Crystal; Space group; Theory; Result
Mg2HgZn5Te8; P3m1; r2SCAN; "unit cell volume 490.5 Å³; number of atoms in the cell 16; volume per atom 30.66 Å³"
Sr3Au2Zn3; Cmcm; r2SCAN; "unit-cell volume 854.4 Å³; number of formula units Z 4"
hcp Co; -; PBEsol; unit cell volume (2 atoms) 20.73 Å³
Na2LiScF6; Fm-3m; PET-MAD-S 1.6 (machine-learned potential); "volume of the unit cell (Z = 4) 492.2 Å³; volume per atom 12.31 Å³"
Y2LaInO; P4/mmm; r2SCAN+D3(BJ)-ATM; "volume of the unit cell (Z = 1) 115.8 Å³; volume per atom 23.15 Å³"
HfTa5Mn6; Cmmm; PBEsol; cell volume (Z = 2) 336.5 Å³
Ga4NP2Sb; Pmm2; r2SCAN; "unit cell volume 156.5 Å³; number of formula units Z 1; volume per atom 19.56 Å³"
CsCl-type ScRu; -; PBEsol; "unit cell volume (2 atoms) 31.84 Å³; volume per atom 15.92 Å³"